Simulation summary

NaCaMnTiSi2O8F (P21/c) by r2SCAN+U → incompressibility 114 GPa
Co(0001) coating on YVO4(110) (zircon structure) by r2SCAN+rVV10 → interfacial separation 1.57 angstrom
half-Heusler TiCoSb by OFR2 → incompressibility 156 GPa
Ni2SnO5 (C2/m) by r2SCAN+U+rVV10 → calculated smallest valence-to-conduction band separation at the same k-point 0.45 eV
Na2CdTeS (P3m1) by r2SCAN+rVV10 → conduction-band effective mass parallel to the ab plane 0.15 mₑ, me*[001] 0.24 mₑ
P63/mmc Tb(0001)/P-1 In4Sn3O12(01-1) by r2SCAN+rVV10 → d_min (film–substrate) 2.12 angstrom, interface dipole (ID) -1.64 eV
SnGe3 (P-4m2) by r2SCAN meta-GGA → average linear thermal expansivity at room temperature 6.8 ×10⁻⁶ K⁻¹, mean αL (300–1000 K) 7.4 ×10⁻⁶ K⁻¹, full-QHA average linear expansion coefficient α at room temperature 7.0 ×10⁻⁶ K⁻¹, electronic contribution to the thermal expansion coefficient 0.1 ×10⁻⁶ K⁻¹, mode-averaged Grüneisen parameter ⟨γ⟩ at room temperature 0.81, thermal pressure coefficient at room temperature 1.2 MPa/K
LiAgSiS3 (P21/c) by r2SCAN+rVV10 → incompressibility 40 GPa